Q: What does r²SCAN give for monoclinic Pd₃Ni₇ in C2/m?
A: The slope of ln(magnetic moment) vs. ln(volume) is 0.57.

Task: estimate the r²SCAN result for tetragonal Cu₄RhSc₅ in P4/mmm.
Answer: compression modulus 104 GPa

Task: estimate the r²SCAN result for the (100) surface of MgZn2S3 in Imm2 (ending in MgZn2S3 over MgZn2S3).
Answer: shift of the outer Mg atoms toward the vacuum, relative to the slab midplane -0.29 Å, shift of the outer S atoms toward the vacuum, relative to the slab midplane 0.11 Å and shift of the outer Zn atoms toward the vacuum, relative to the slab midplane -0.46 Å

Task: estimate the r²SCAN result for Co8N in Fm-3m.
Answer: R at λ = 450 nm 51 %, R at λ = 550 nm 60 %, R at λ = 633 nm 61 % and R at λ = 650 nm 62 %

Task: estimate the HSE06 + spin-orbit coupling result for orthorhombic PdBaAs₂ in Cmcm.
Answer: σaa/τ at zero doping and T = 300 K 290 ×10¹⁸ per Ω m s, σaa/τ at zero doping and T = 600 K 290 ×10¹⁸ per Ω m s, σaa/τ at zero doping and T = 900 K 290 ×10¹⁸ per Ω m s, intrinsic σ/τ along b at 300 K 81 ×10¹⁸ per Ω m s, intrinsic σ/τ along b at 600 K 80 ×10¹⁸ per Ω m s and intrinsic σ/τ along b at 900 K 79 ×10¹⁸ per Ω m s

Q: What does r²SCAN give for orthorhombic Ga₂Co₃Ge in Cmmm?
A: The compression modulus is 186 GPa.

Task: estimate the r²SCAN result for tetragonal GeP.
Answer: electrical resistivity along the a axis at 300 K 4.5 μΩ-cm and resistivity ρc at T = 300 K 36 μΩ-cm

Q: What does r²SCAN give for triclinic SnIn₈Ag₂ in P1̄?
A: The compression modulus is 43 GPa.

Q: What does r²SCAN give for antiperovskite AlEr₃C?
A: The n(Er 5d) per atom summed over filled states is 1.9, the Er 5d-band center vs. EF (occupied states) is -1.85 eV, the n(Al 3p) per atom summed over filled states is 2.6, the Al 3p-band center vs. EF (occupied states) is -1.11 eV, the n(C 2p) per atom summed over filled states is 3.4 and the C 2p-band center vs. EF (occupied states) is -1.97 eV.

Q: What does r²SCAN give for monoclinic VTa₂N₅ in C2/m?
A: The formation energy is -1.06 eV per atom.

Task: estimate the r²SCAN result for orthorhombic Nb₃SiB in Cmcm.
Answer: imaginary part of the interband dielectric function at 3 eV 17 and imaginary part of the interband dielectric function at 5 eV 11

Task: estimate the r2SCAN+rVV10 result for SrYBi2 in R-3m.
Answer: dNN(Y–Bi) 3.16 Å and dNN(Sr–Bi) 3.38 Å

Task: estimate the r²SCAN result for monoclinic In₂Au₃Pd₂ in C2/m.
Answer: imaginary part of the interband dielectric function at 0.5 eV 65, imaginary part of the interband dielectric function at 0.75 eV 27, imaginary part of the interband dielectric function at 1 eV 22, imaginary part of the interband dielectric function at 1.25 eV 16, imaginary part of the interband dielectric function at 1.5 eV 12 and imaginary part of the interband dielectric function at 2 eV 8.5

Q: What does r2SCAN+rVV10 give for rhombohedral Pt₃MnSe₈ in R3̄m (at 300 K)?
A: The a-axis phonon thermal conductivity κph is 35 W/m·K, the κ_lat (b axis) is 35 W/m·K and the κL along c is 2.3 W/m·K.

Task: estimate the r²SCAN result for orthorhombic AgRu₅Y₆ in Immm.
Answer: real part of the dielectric constant at a wavelength of 633 nm -4.0 and ε″(633 nm) 12

Q: What does r²SCAN give for cubic W in Im3̄m (-1.5% uniaxial strain along [110], other dimensions held)?
A: The ⟨dNN⟩ is 2.720 Å, the shortest center-to-vertex distance in the W coordination polyhedron is 2.720 Å and the distance from W to its farthest first-shell neighbor is 2.748 Å.

Q: What does optB88-vdW give for monoclinic AuGe₄BiSb₄ in P2 (at 3 GPa)?
A: The DOS within ~0.2 eV of EF is 0.453 states/eV per atom.

Task: estimate the r²SCAN result for tetragonal In₃Cu₃Pd₄Ni₂ in I4/mmm.
Answer: rigidity modulus 51 GPa and Young modulus 138 GPa

Task: estimate the r²SCAN result for Cs7NaSi8 in Pa-3.
Answer: average net Bader charge per Cs atom 0.71 e, average net Bader charge per Na atom 0.80 e and average net Bader charge per Si atom -0.72 e

Q: What does r2SCAN+rVV10 give for monoclinic CeSrNa₂Te₄ in P2/m?
A: The dNN(Ce–Te) is 3.06 Å, the dNN(Na–Te) is 3.16 Å and the dNN(Sr–Te) is 3.27 Å.

Q: What does HSE06 give for orthorhombic HgLiOCl in Pmma?
A: The computed bandgap in the monolayer limit is 1.00 eV.

Q: What does r²SCAN give for monoclinic FeNi₂Te₂ in P2₁/m?
A: The plasma energy ħω_p is 2.75 eV, the root mean square (RMS) electron velocity on the Fermi surface is 3.48 ×10⁵ m/s, the figure of merit ρ0λ is 24.6 ×10⁻¹⁶ Ω m², the ħω_p,min is 2.22 eV, the plasma frequency along the direction where it is highest is 3.43 eV and the resistivity × MFP along the best axis is 15.7 ×10⁻¹⁶ Ω m².

Task: estimate the r2SCAN shifted to the HSE06 gap result for monoclinic Pa₂CaSr₃N₆ in C2/m.
Answer: computed excess of the optical onset over the energy gap 0.28 eV, photon energy hν at the 10 per micron onset of direct absorption 3.12 eV, direct absorption coefficient at 589 nm 0.057 per μm and η_max of an ideal 0.5 μm thick solar cell (direct transitions only) 13.7 %

Task: estimate the r²SCAN result for orthorhombic PtMn₃Ti₄ in Pmmm.
Answer: rigidity modulus 78 GPa